Calculations on the (100) face of TaMo5 intermetallic (space group C2/m) (outermost layer 2 Mo, subsurface TaMo) with DFT (r2SCAN) yield a γ_surf of 3.59 J m-2.
With DFT (r2SCAN), we obtain for the LaZnPO (102) surface (space group P4/nmm) a γ_surf of 0.71 J m-2.
With r2SCAN+U, we obtain for the NiGeO3 (01-12) surface (space group R-3) (outermost layer O, subsurface O and NiGe) a γ_surf of 1.44 J m-2.
Calculations on the (001) surface of Rb3Ta(O2)4 (space group I-42m) (ending in half a plane of Rb over 2 O) with DFT (r2SCAN) yield a γ_surf of 0.35 J m-2.
Calculations on the (2-1-13) face of sodium uranium oxide (Na8UO6) (space group R-3) with DFT (r2SCAN) yield a γ_surf of 0.33 J m-2.
Calculations on the Zn2GeTe4 (001) surface (space group I-4) with r2SCAN+rVV10 yield a γ_surf of 0.51 J m-2.
Calculations on the (100) surface of Hg2SeTe (space group Pmn21) (6.7 Å film) with DFT (PBEsol) yield a γ_surf of 0.20 J m-2.
With hybrid DFT (HSE06), we obtain for the (001) surface of CuZrF6 (space group C2/m) (12.4 Å film) (remark: doubtful) a γ_surf of 0.17 J m-2.
With DFT (r2SCAN), we obtain for the Ge7Te8 (210) surface (space group Fm-3m) a γ_surf of 0.21 J m-2.
Calculations on the (012) face of nickel gallium oxide (Ni2GaO4) (space group Pmma) with DFT (r2SCAN) yield a γ_surf of 1.46 J m-2.
With DFT (PBEsol), we obtain for the (11-21) face of HoNiCu4 intermetallic (space group P-6m2) (nonmagnetic calculation) a γ_surf of 1.71 J m-2.
With DFT-LDA, we obtain for the (100) face of scandium titanium oxide (Sc6Ti2O13) (space group Amm2) a γ_surf of 1.21 J m-2.
Calculations on the (100) face of VAu3 intermetallic (space group P4/nmm) (6.2 Å slab) with hybrid DFT (HSE06) (remark: doubtful: it includes the strain energy of another functional's geometry) yield a γ_surf of 1.11 J m-2.
With DFT (r2SCAN), we obtain for the (120) face of sodium magnesium bromide (NaMgBr3) (space group Pnma) a γ_surf of 0.24 J m-2.
Calculations on the (010) surface of LaYB2O6 (space group P-1) with DFT (r2SCAN) yield a γ_surf of 1.00 J m-2.
Calculations on the (10-17) face of chromium boride (CrB3) (space group R-3m) (nonmagnetic calculation) with DFT (r2SCAN) yield a γ_surf of 2.62 J m-2.